Calculated properties

hexagonal Hf3Al in P63/mmc, No. 194 by DFT-r2SCAN -> CIELAB lightness L* 76, redness (a*) 1, b* (CIELAB color) -2, CIELAB chroma C* 2
cubic SrMgTl2 in Fm-3m, No. 225 by DFT-HSE06 -> theoretical energy gap 0.00 eV
rhombohedral Y8Ge3AsTe4(0001) surface in R-3m, No. 166, terminated by a half-occupied layer of Te, with 4 Y beneath by r²SCAN+rVV10 -> workfunction 4.67 eV
hexagonal Ag5Al in P-62m, No. 189 by DFT-r2SCAN -> 4d orbital population per Ag atom (occupied states) 9.8, occupied Ag 4d band center relative to the Fermi level -5.12 eV, 3p orbital population per Al atom (occupied states) 2.8, occupied Al 3p band center relative to the Fermi level -3.32 eV
cubic WCu3 in Pm-3m, No. 221 by N12 -> total magnetic moment per atom 0.00 μB/atom
orthorhombic Al4VO7 in Cmcm, No. 63 by DFT-HSE06 -> electronic contribution to the dielectric constant 2.89, n 1.70, birefringence δ 0.035, sub-gap reflectivity R 0.067, electronic polarizability αe 12.7 Å³ per formula unit
monoclinic Ca3RuC4 in C2/m, No. 12 by DFT-r2SCAN -> bulk modulus 75 GPa
cubic samarium(III) nitride in Fm-3m, No. 225, mobile electrons by DFT-HSE06 -> S at carrier concentration 1e+18 cm⁻³ and T = 900 K -253 μV/K, S at carrier concentration 1e+19 cm⁻³ and T = 900 K -349 μV/K, S at carrier concentration 1e+20 cm⁻³ and T = 900 K -180 μV/K
orthorhombic anhydrous magnesium sulfate(021) surface in Pnma, No. 62, terminated by 0.5 O (out of MgSO2), with a half-occupied layer of O, a half-occupied layer of O, MgSO1.5 (out of MgSO2) and O beneath, from the bulk band edges by DFT-HSE06 -> conduction band minimum below the vacuum level 1.35 eV
K4UNp3S8 in R-3m by r²SCAN+rVV10 -> volume per atom 27.0 Å³ per atom
rhombohedral RbErO2 in R-3m, No. 166, at 600 kelvin by DFT-r2SCAN -> frequency ω at which the normalized cumulative κL reaches 50% 83 1/cm, frequency ω at which the normalized cumulative κL reaches 90% 164 1/cm
monoclinic Rb2SnHg2Te4 in C2/m, No. 12 by r²SCAN+SOC -> heat of formation -0.61 eV atom⁻¹
kesterite Ag2ZnSnTe4 by Boltzmann equation in r²SCAN+rVV10 -> κph anisotropy ratio (max/min, 300 K, r2SCAN-BTE) 1.04, smallest eigenvalue of the κL tensor at 300 K (r2SCAN-BTE) 1.41 W/m-K, mean phonon Γ/ω (r2SCAN+vdW, 300 K) 4.3 %, lattice thermal conductivity (κxx + κyy + κzz)/3 at 300 K (r2SCAN, BTE) 1.46 W/m-K
Pnma La2TiO5(001) on R-3c NdAlO3(10-14) by r²SCAN+rVV10 with HSE06 band edges (remark: 4f levels left out) -> VBM of La2TiO5 relative to NdAlO3 0.35 eV, CBM of La2TiO5 relative to NdAlO3 -0.23 eV
orthorhombic HfRuAl in Cmcm, No. 63 by DFT-r2SCAN -> mean Bader charge on hafnium atoms 1.54 e, mean Bader charge on ruthenium atoms -2.94 e, mean Bader charge on aluminum atoms 1.40 e
Ni5Pt3 in P3m1, (0001) surface, slab: large by DFT-r2SCAN -> ΔE_F* (r2SCAN) 0.34 eV